Simulation summary

Formula; Space group; Case; Functional; Remark; Result
Nd3MnAlS7; P63, no. 173; at 300 K; r²SCAN; -; "lattice thermal conductivity κL in the a direction 1.6 W m-1 K-1; lattice thermal conductivity along the b axis 1.6 W m-1 K-1; lattice thermal conductivity along the c axis 2.3 W m-1 K-1"
Li3PmSm2Te6; C2/m, no. 12; -; r2SCAN+rVV10; -; ΔHf -1.53 eV/atom
GaAl4BAs6; Cm, no. 8; -; rMS-RPBEl; -; atomic volume 21.7 Å^3/atom
La3CuSnSe7; P63, no. 173; holes in the valence band; r2SCAN with spin–orbit coupling; -; "Seebeck coefficient (1e+18 cm⁻³ doping, 300 K) 537 uV/K; Seebeck coefficient (1e+19 cm⁻³ doping, 300 K) 342 uV/K; Seebeck coefficient (1e+20 cm⁻³ doping, 300 K) 169 uV/K; Seebeck coefficient (1e+21 cm⁻³ doping, 300 K) 41 uV/K"
FeVO(PO4); C2/c; -; r2SCAN+U; -; "ρ_calc 4.04 g cm⁻³; energy relative to the most stable decomposition products 5 meV/atom"
Li2SrSiO4 (lithium strontium orthosilicate); P3121, no. 152; -; r²SCAN; -; "Sr quadrupolar coupling constant CQ (absolute value) 44.5 MHz; highest-frequency Sr NQR line 6.93 MHz; EFG Vzz (Si) 0.90 ×10²¹ V/m²; EFG asymmetry (Si) 0.62"
ScAg3Zn8; P3m1, no. 156; -; r²SCAN; -; "abs. cross section per particle volume (small sphere in water, 400–700 nm) 14 μm²/μm³; abs. cross section per particle volume (small sphere in water, 700–1350 nm) 3.7 μm²/μm³"
BaZn2O3; Immm; O vacancy, site 4j at 0.5 0 0.21; DD-RSH-CAM; further charges may be stable; "ε(2+/0) − Ev 3.29 eV; Ec − ε(2+/0) 1.13 eV"
Ti2V2O7; P-1, no. 2; -; r²SCAN; -; "highest magnetic moment on any atom 1.43 μ_B; spontaneous magnetization 0.00 T; min(E_non-FM) − EFM -9 meV per magnetic atom"
TiRhZnAl; F-43m, no. 216; -; r²SCAN; -; "nearest-neighbour bond length d(Rh–Al) 2.65 Å; nearest-neighbour bond length d(Ti–Rh) 2.65 Å; nearest-neighbour bond length d(Ti–Zn) 2.65 Å"
Pd4AuBi; P4/mmm; -; r²SCAN; -; bulk modulus B 151 GPa
FrInSe2; R-3m, no. 166; -; MS0; -; harmonic mean of the directional hole effective masses 0.625 mₑ
GaAl5(11-20) surface; P-6m2, no. 187; 4.3 Å film; optB88-vdW; doubtful; mean density of states in a window of roughly ±0.2 eV centred on EF 0.435 states/eV per atom
L21 Rh2MnPb; -; -; r²SCAN; -; "single-crystal elastic constant C11 200 GPa; single-crystal elastic constant C12 151 GPa; single-crystal elastic constant C44 84.5 GPa"
3C-carborundum; F-43m, no. 216; C antisite on the Si site paired with an Al substitutional on Si; r²SCAN; -; ε(0/-) − Ev 0.22 eV
a-In0.92Hf0.08Ox; -; -; r2SCAN+rVV10; "a learned potential made the glass; this method failed its lab check; its conductivities tend to be low"; "diffuson thermal conductivity (Allen-Feldman) at room temperature 0.813 W m-1 K-1; α(300 K) 0.326 mm²/s"